First-principles data

We ran r2SCAN meta-GGA on the Mössbauer signal from 119Sn nuclei in trigonal Sn₃La₉C₂ in P-3m1 and found that its average isomer shift relative to CaSnO₃ or SnO₂ is 1.78 mm/s.

When the Mössbauer signal from 119Sn nuclei in triclinic Sn₂AgKCl₆ in P1 is calculated with r2SCAN+rVV10, the average isomer shift relative to CaSnO₃ or SnO₂ is 3.72 mm/s.

We ran r2SCAN+rVV10 on the Mössbauer signal from 119Sn nuclei in monoclinic Sn₄GaSe₆ in Cc and found that its average isomer shift relative to CaSnO₃ or SnO₂ is 3.30 mm/s.

When the Mössbauer signal from 119Sn nuclei in orthorhombic Sn₃RuLa₄ in Pmm2 is calculated with r2SCAN meta-GGA, the average isomer shift relative to CaSnO₃ or SnO₂ is 1.94 mm/s.

We ran r2SCAN+rVV10 on the Mössbauer signal from 119Sn nuclei in monoclinic Sn₄SbTe₂S in P2/m and found that its average isomer shift relative to CaSnO₃ or SnO₂ is 3.23 mm/s.

When the 119Sn Mössbauer spectrum of YPdSn2 in P4/nmm is calculated with r2SCAN meta-GGA, the average isomer shift relative to CaSnO₃ or SnO₂ is 1.97 mm/s.

When the Mössbauer signal from 119Sn nuclei in monoclinic Sn₃SrSe₄ in Pm is calculated with r2SCAN+rVV10, the average isomer shift relative to CaSnO₃ or SnO₂ is 3.28 mm/s.

When the 119Sn Mössbauer spectrum of Ba2Pt4AgSn3 in P-4m2 is calculated with r2SCAN meta-GGA, the average isomer shift relative to CaSnO₃ or SnO₂ is 1.80 mm/s.